At the DFT (PBEsol) level, ScTlSe2 [R-3m] shows a volume of the conventional unit cell (hexagonal axes, 12 atoms) of 298.9 Å³. At the vdW-DF-C09 level, GaInCa6O2 [#225] shows a volume of the conventional unit cell (40 atoms) of 871.6 Å³ and a volume per atom of 21.79 Å³. At the DFT (r2SCAN) level, GaAl [#166] shows a volume of the conventional unit cell (hexagonal axes) of 99.37 Å³ and a number of formula units Z of 3. At the CHGNet 0.3.0 (machine-learned potential) level, Cu [Fm-3m] shows a volume of the conventional unit cell of 47.31 Å³ and a number of atoms in the cell of 4. At the DFT (PBEsol) level, CsBSe3 [#14] shows a volume of the conventional unit cell of 566.5 Å³ and a number of formula units Z of 4. At the PET-MAD-S 1.6 (machine-learned potential) level, Sr4AsP3F4 [#8] shows a volume of the conventional unit cell of 474.8 Å³ and a number of formula units Z of 2. At the DFT (PBEsol) level, PtTe5 [#10] shows a volume of the conventional unit cell of 169.5 Å³ and a number of formula units Z of 1. According to DFT (PBEsol), Ti2WRu [Fm-3m] has a volume of the conventional unit cell of 236.0 Å³ and a number of atoms in the cell of 16. According to PET-OMat-S (machine-learned potential), RhIrMg4Ge2 [#187] has a volume of the conventional unit cell (Z = 1) of 141.3 Å³. According to SevenNet-0 (machine-learned potential), CuNi4CoW2 [#123] has a volume of the conventional unit cell of 97.12 Å³ and a number of formula units Z of 1. According to BEEF-vdW, Ni2Mg [#62] has a volume of the conventional unit cell (Z = 4) of 156.2 Å³. According to DFT (r2SCAN), Be2LiBO4 [#82] has a volume of the conventional unit cell of 110.6 Å³ and a number of atoms in the cell of 16. At the DFT (r2SCAN) level, ScMnLa2Se5 [#36] shows a volume of the conventional unit cell (Z = 4) of 890.6 Å³ and a volume per atom of 24.74 Å³. At the r²SCAN+rVV10 level, ScB3N4 [#8] shows a volume of the conventional unit cell of 144.0 Å³, a number of atoms in the cell of 16 and a volume per atom of 8.998 Å³. According to vdW-DF2, PbHgMg2 [#225] has a volume of the conventional unit cell (Z = 4) of 419.6 Å³. According to PBE+U, Ba2TiPbO6 [Fm-3m] has a volume of the conventional unit cell of 585.1 Å³ and a number of formula units Z of 4. At the DFT (r2SCAN) level, RuScLaSi2 [#119] shows a volume of the conventional unit cell of 195.0 Å³ and a number of formula units Z of 2. At the DFT (r2SCAN) level, Cs2SiF6 [Fm-3m] shows a volume of the conventional unit cell of 696.9 Å³, a number of formula units Z of 4 and a volume per atom of 19.36 Å³. At the DFT (r2SCAN) level, Cd3MgS3Se [#47] shows a volume of the conventional unit cell of 163.4 Å³ and a number of atoms in the cell of 8. At the PET-OMAD-S (machine-learned potential) level, ZrSi (zirconium monosilicide) [#216] shows a volume of the conventional unit cell of 215.7 Å³ and a number of formula units Z of 4. According to DFT (r2SCAN), Sc6GeTe2 [#62] has a volume of the conventional unit cell (36 atoms) of 827.6 Å³ and a volume per atom of 22.99 Å³. At the DFT (r2SCAN) level, BaCd2P2 [#139] shows a volume of the conventional unit cell of 249.9 Å³ and a number of atoms in the cell of 10. At the DFT (PBEsol) level, CdMg4S5 [#119] shows a volume of the conventional unit cell of 459.3 Å³, a number of atoms in the cell of 20 and a volume per atom of 22.96 Å³. At the DFT (PBEsol) level, InSc2Y3N6 [#8] shows a volume of the conventional unit cell (24 atoms) of 311.8 Å³. At the GFN1-xTB (tight binding) level, β-trisilicon tetranitride [#176] shows a volume of the conventional unit cell of 158.6 Å³ and a number of formula units Z of 2. At the hybrid DFT (HSE06) level, AuAg2Li3At6 [#157] shows a volume of the conventional unit cell of 450.0 Å³, a number of atoms in the cell of 12 and a volume per atom of 37.50 Å³. According to LAK, CrTiCN [Cm] has a volume of the conventional unit cell (Z = 2) of 77.71 Å³. According to DFT (r2SCAN), TaHfGa2N5 [#7] has a volume of the conventional unit cell of 414.4 Å³ and a number of formula units Z of 4. At the hybrid DFT (HSE06) level, Pt2Al3 [P-3m1] shows a volume of the conventional unit cell of 79.43 Å³ and a number of formula units Z of 1. At the DFT (LDA) level, wurtzite magnesium telluride [#186] shows a volume of the conventional unit cell of 132.3 Å³ and a number of formula units Z of 2. At the r²SCAN0 level, Cs4Ca4AsPSb2 [I4mm] shows a volume of the conventional unit cell of 951.2 Å³ and a number of formula units Z of 2. According to HISS, NbWTiC3 [#156] has a volume of the conventional unit cell (Z = 1) of 61.66 Å³ and a volume per atom of 10.28 Å³.